compound; symmetry; case; method; remark; result
ordered In₀.₅Al₁.₅NAs; P3m1; with the lattice vectors of GaAl₃N₂As₂; HSE06 hybrid DFT; without LO-TO splitting; top optical phonon 772 cm-1
(210) Zr₄C₃N surface; Pm3̄m; terminated by Zr₂CN over Zr₂C₂; r2SCAN meta-GGA; -; work function 2.82 eV
PSeS glass (atomic ratio P:Se:S = 11:62:27); -; -; r2SCAN+rVV10; a learned potential made the glass; density 3.41 g/cm³
Sc₄Ru₃Ga; R3̄m; -; r2SCAN meta-GGA; -; "unscreened plasma energy of free electrons 3.88 eV; least unscreened plasma energy over polarisations 3.80 eV; lowest plasmon 13.16 eV; plasmonic quality −ε1/ε2 at 633 nm 0.11; sunlight absorbed by an opaque piece 43 %; daylight through a 10 nm film 34 %"
Cu₂FeGa; P4/mmm; -; r2SCAN meta-GGA; -; states at the Fermi level 0.50 per eV per atom
TiAuZn₂; F4̄3m; -; r2SCAN meta-GGA; -; "absorption of a small sphere in water (400 to 700 nm) 14 μm²/μm³; absorption of a small sphere in water (700 to 1350 nm) 5.5 μm²/μm³"
HfAuGa; P6̄m2; -; r2SCAN + spin-orbit coupling; The undoped crystal's own electrons and holes change the coefficient by 10 μV/K or more up to 10²¹ per cm³ at 300 K, up to 10²¹ at 600 K and up to 10²¹ at 900 K, and the second set's often at heavier doping and lower temperature too. Those values, of which some even have their sign reversed, hang on the overlap, and on giving electrons and holes the same relaxation time. HSE06 gives these bands no gap; "undoped Seebeck coefficient (a, 300 K) -5 μV/K; undoped Seebeck coefficient (a, 600 K) 0 μV/K; undoped Seebeck coefficient (a, 900 K) 8 μV/K; undoped Seebeck coefficient (c, 300 K) -49 μV/K; undoped Seebeck coefficient (c, 600 K) -70 μV/K; undoped Seebeck coefficient (c, 900 K) -80 μV/K"
Sr₂CaPbTe₄; P2/m; [001] axis strained uniaxially by +1.5%; MACE-MPA-0 (machine-learned potential); -; "energy relative to the unstrained cell 1.232 meV/atom; uniaxial stress, positive in tension 0.739 GPa"